First-principles data

| Formula | Symmetry | Theory | Remark | Mean distance from the Mn site to its first shell of neighbours [Å] |
|---|---|---|---|---|
| MgMn2HgSTe3 | Pm, monoclinic | DFT-r2SCAN | not the ground state | 2.651 |